First-principles data

DFT-r2SCAN run on strontium stannate (Cmcm) finished: cell volume = 264.8 Å³, number of formula units Z = 4, volume per atom = 13.24 Å³
DFT-r2SCAN run on CrNaTe₂ (P3̄m1) finished: cell volume = 105.5 Å³, number of atoms in the cell = 4, volume per atom = 26.38 Å³
rigid-ion Morse (force field) run on LiScO2 (P-6m2) finished: cell volume = 46.01 Å³, number of atoms in the cell = 4, volume per atom = 11.50 Å³
DFT-PBE run on B₄Co₃Fe (Pm) finished: cell volume = 62.33 Å³, number of formula units Z = 1, volume per atom = 7.791 Å³
MACE-MPA-0 (machine-learned potential) run on Al₅Co₂Ru₃ (P4/mmm) finished: cell volume = 128.6 Å³, number of atoms in the cell = 10
DFT-PBEsol run on Ga₃Ir₄Zn (R3̄m) finished: cell volume (hexagonal axes) = 326.5 Å³, number of formula units Z = 3
r2SCAN+rVV10 run on BaNi (R3̄m) finished: cell volume (hexagonal axes) = 383.0 Å³, number of atoms in the cell = 12, volume per atom = 31.92 Å³
DFT-r2SCAN run on Ge₂LaNi₂Zr (P3̄m1) finished: cell volume = 110.2 Å³, number of atoms in the cell = 6